First-principles data

Ti₃Ir₂NiGa₃ (space group P-62m, no. 189), (10-10) surface, t_film = 6.1 Å; hybrid DFT (HSE06) (remark: doubtful: it includes the strain energy of another functional's geometry); E_surf: 2.66 J m-2
WCrN (space group P4/nmm); HSE12s (remark: without LO-TO splitting); ω_max(Γ): 604 1/cm
(C₁₂H₁₀O₄N₂)Cl₂ (space group C2, no. 5); r2SCAN+rVV10; electric field gradient V_zz at N: 2.02 ×10²¹ V/m²; quadrupole asymmetry parameter for nitrogen: 0.45; magnitude of C_Q(N): 0.997 MHz; highest nuclear quadrupole resonance frequency of nitrogen: 0.860 MHz; electric field gradient V_zz at Cl: -3.88 ×10²¹ V/m²; quadrupole asymmetry parameter for chlorine: 0.40
ZnIn₂Te₂Se₂ (space group P1, no. 1); r2SCAN+rVV10; stiffness matrix element C11: 47.3 GPa; stiffness matrix element C12: 29.2 GPa; stiffness matrix element C13: 27.2 GPa; stiffness matrix element C22: 50.3 GPa; stiffness matrix element C23: 26.6 GPa; stiffness matrix element C33: 51.0 GPa